Formula  Space group  Case  Functional  Remark  Result
GaCdCuS3  Cm, No. 8  -  DFT (r2SCAN)  -  computed band gap 0.57 eV
amorphous B0.7Ba0.3O1.35 on GaN  -  -  r2SCAN with hybrid band edges  a learned potential made the glass; this method failed a lab check: barrier for electrons  conduction band discontinuity ΔEc (positive if higher in B0.7Ba0.3O1.35) 2.875 eV
NdZn5  P6/mmm  -  DFT (r2SCAN)  -  plasma frequency 4.54 eV; √⟨v_F²⟩ 6.45 ×10⁵ m/s; λ × ρ0 16.3 ×10⁻¹⁶ Ω m²; ωp,min 4.25 eV; largest intraband plasma frequency 5.06 eV; product of bulk resistivity and mean free path (ρ0λ) along the optimal axis 13.9 ×10⁻¹⁶ Ω m²
AuZr4C2P  P-6m2, No. 187  -  DFT (r2SCAN)  -  Young's modulus (Y) 202 GPa; Poisson's ratio ν 0.30; density 7.80 g/cc; bulk modulus (K) 166 GPa; bulk-to-shear modulus ratio 2.14
V4O9  Pnma  -  r2SCAN+U  -  V 3d partial density of states at the Fermi level per eV per V atom 0.25; O 2p partial density of states at the Fermi level per eV per O atom 0.031
ordered SrTe0.5Se0.5  P4/mmm, No. 123  -  r2SCAN+rVV10  -  5s-projected electron count per Te site in the occupied bands 1.8; centroid of the occupied Te 5s PDOS (E_VBM = 0) -9.77 eV; 5p-projected electron count per Te site in the occupied bands 5.5; centroid of the occupied Te 5p PDOS (E_VBM = 0) -1.35 eV; 4p-projected electron count per Se site in the occupied bands 5.5; centroid of the occupied Se 4p PDOS (E_VBM = 0) -1.17 eV
MnAg2BaBr8  P-1, No. 2  -  r2SCAN+U+rVV10 shifted to the HSE06 gap  -  computed optical absorption onset relative to Eg 0.07 eV; E_onset (direct absorption, α = 10/μm) 1.07 eV; direct-transition absorption coefficient α(589 nm) 22 per μm; theoretical maximum power conversion efficiency of a 0.5 μm thick solar cell from direct absorption 28.7 %
titanium orthosilicate (TiSiO4)  Cmmm, No. 65  -  WC  -  hole effective mass mh* harmonically averaged over directions 1.748 m0
HfRu2Si  Fm-3m, No. 225  -  DFT (r2SCAN)  -  specific isochoric heat capacity cv at T = 298 K 0.224 J g⁻¹ K⁻¹
ordered W0.5Mo0.5Ge2  Cmmm, No. 65  -  SevenNet-0 (machine-learned potential)  -  cell volume per atom 15.5 Å³/atom
rhombohedral KBiS2(11-20)/rhombohedral GeTe(11-20)  -  -  r2SCAN+rVV10  -  separation work 0.835 J m-2; minimum interfacial distance 2.48 angstrom; dipole potential step across the interface -1.37 eV
GaCoGe2  Cmcm, No. 63  -  DFT (r2SCAN)  -  ε″ (interband, 3 eV) 30; ε″ (interband, 5 eV) 13
HfTi5N6  C2/m  -  DFT (r2SCAN)  -  computed band gap 0.00 eV
Al5Cu3NiRh  P4mm, No. 99  -  hybrid DFT (HSE06)  -  cell volume per atom 12.9 Å³/atom
BiSb3O8  C2  -  DFT (PBEsol)  -  shear sound speed (polycrystalline) 2.855 km s⁻¹; θD^el 401.4 K
Zn2GeSiN4  I-4  Si vacancy, in equilibrium with the phases into which the crystal would decompose  r2SCAN with HSE06 band edges  further charges may be stable  energy of formation for net charge -2 with the electron chemical potential at the VBM 13.16 eV; energy of formation for net charge -3 with the electron chemical potential at the VBM 16.47 eV; energy of formation for net charge -4 with the electron chemical potential at the VBM 20.21 eV
Y2AuZn3Ga4  P-4m2  -  DFT (r2SCAN)  -  4s-projected electron count per Ga site in the occupied bands 1.3; EF-referenced center of mass of the occupied Ga 4s partial DOS -6.86 eV; 4p-projected electron count per Ga site in the occupied bands 2.8; EF-referenced center of mass of the occupied Ga 4p partial DOS -3.21 eV
Pu2TlCs3Cl9  C2/m, No. 12  -  r2SCAN+rVV10  -  computed full band gap of the gapped spin channel 4.52 eV
TiO2  -  F migration by the interstitial mechanism, anatase, charge -1  hybrid DFT (HSE06)  this method missed its lab check  migration energy Em for 3D transport 0.18 eV
Sn2Ni3Li5O10  P-1, No. 2  -  r2SCAN+U  -  density-of-states mass of conduction electrons 3.5 m0; conduction-band effective DOS at room temperature 1.6e+20 per cm³; splitting between the lowest CB and the next like-spin CB 3.63 eV; energy separation to the opposite-spin conduction band minimum 2.18 eV; mh* 3.0 m0; hole density-of-states effective mass 3.9 m0
VPdF6  P-1, No. 2  300 K  r2SCAN+U  -  cubic force at classical thermal amplitudes (% of harmonic) 21; four-phonon share of heat-carrying phonon scattering in per cent 12; coherences' conductivity κC as a percentage of total lattice thermal conductivity 5
MnOF  C2, No. 5  -  r2SCAN+U  -  minimum manganese–oxygen bond distance d_min 1.87 angstrom; minimum manganese–fluorine bond distance d_min 1.93 angstrom
TaMnS4  C2/m, No. 12  -  r2SCAN+rVV10  -  D(EF) with spin-orbit interaction 0.29 per eV per atom; cohesive energy per atom with spin-orbit coupling (SOC) 4.91 eV atom⁻¹
In2Cu2Se3S  C2, No. 5  pressure: 4 GPa  DFT (r2SCAN)  -  min. optical phonon freq. at Γ (imag. as negative) 53.70 cm⁻¹